Calculated properties

| formula | symmetry | theory | hole effective mass along [100] [mₑ] |
|---|---|---|---|
| C₁₀H₈Br₂Cl₂CuN₂ | No. 14 | r²SCAN+rVV10 | 27 |